First-principles data

With hybrid DFT (HSE06), we obtain for CAsOF7 (P-1, #2) a calculated band gap of 7.44 eV.

With SCAN+rVV10, we obtain for Sn2SSe (R-3m) a formation energy of -0.39 eV/atom.

With DFT (r2SCAN), we obtain for the LiSi2P3 (021) surface (Cc, #9) a surface energy of 0.79 J/m2.

With r2SCAN+rVV10, we obtain for C12H12CdCl2N2O2 (P-1, #2) an exfoliation energy of 21.8 meV/Å², an exfoliation energy of 27 meV/atom, a layer ionisation energy of 5.41 eV and a layer electron affinity of 2.31 eV.

Calculations on LaPTe (Pnma, #62) with r2SCAN+rVV10 yield a colour CIELAB (L*) of 68, a colour CIELAB (a*) of 1, a colour CIELAB (b*) of -5 and a colour CIELAB (C*) of 5.

Calculations on pyrite-type GeN2 (Pa-3) with DFT (r2SCAN) yield an energy above hull of 325 meV/atom, a cohesive energy of 4.29 eV/atom and a density of 6.53 g/cm³.

Calculations on La3BiN (Pm-3m, #221) with r2SCAN+rVV10 yield an absorption of a small sphere in water (400 to 700 nm) of 18 μm²/μm³ and an absorption of a small sphere in water (700 to 1350 nm) of 12 μm²/μm³.

Calculations on S-site N in CuNbS3 (Pnma, #62) (4c position, (x, y, z) = (0.28, 0.25, 0.4), growth chemical potentials minimizing the defect's E_form) with r2SCAN with HSE06 band edges (remark: further charges may be stable) yield a formation energy with Fermi level in mid gap of 2.37 eV.

With DFT (r2SCAN), we obtain for YHf4Ir5 (P4/mmm) a states at the Fermi level per eV per atom of its element (Y 4d) of 0.40, a states at the Fermi level per eV per atom of its element (Hf 5d) of 0.42 and a states at the Fermi level per eV per atom of its element (Ir 5d) of 0.60.

With DFT (r2SCAN), we obtain for the CaZrIr2 (110) surface (P4/mmm, #123) (9.1 Å thick film) a surface energy of 1.70 J/m2.

Calculations on MgSbF5 (P21/c) with r2SCAN+rVV10 yield a bulk modulus of 50 GPa.

With DFT (r2SCAN), we obtain for Tm6Ni2Sn (Immm) a ratio of the second-greatest to the greatest of the three principal plasma energies of 0.97, a share of sunlight that a flat surface absorbs of 44 %, a transmittance of daylight through a film 10 nm thick of 27 %, a plasmonic quality −ε1/ε2 at 633 nm of 0.11, a reflectance at 633 nm of 55 % and a contrast of the reflectance between polarisations at 633 nm of 14 points.

Calculations on SrLaZn4 (Imm2, #44) with DFT (r2SCAN) yield a resistivity times mean free path along worst axis of 19.2 ×10⁻¹⁶ Ω m².

Calculations on the PtSn4 (010) surface (Ccce, #68) (2 Sn termination above Pt) with DFT (r2SCAN) yield an outer atoms move out from slab middle (Sn) of -0.07 Å.

With DFT (r2SCAN), we obtain for double perovskite Sr2InTaO6 (temp. 600 K) a lattice thermal conductivity of 2.3 W/(m K), an isotopically pure lattice thermal conductivity of 2.3 W/(m K), a lattice thermal conductivity in 100 nm grains of 2.0 W/(m K), a lattice thermal diffusivity of 0.79 mm²/s, an isochoric heat capacity of 2.91 MJ/(m³ K) and a heat capacity weighted anharmonic linewidth percent of frequency of 6.4.

With r2SCAN+DMFT at 600 K, paramagnetic, we obtain for BeMn2F6 (I4_1/acd, #142) (double counting: following, bands: r2scan, kelvin: 600) a gap of the paramagnet by DMFT of 7.0 eV, a paramagnet's largest lasting local moment along one axis by DMFT of 4.94 μB and a largest instantaneous local moment along one axis by DMFT of 4.94 μB.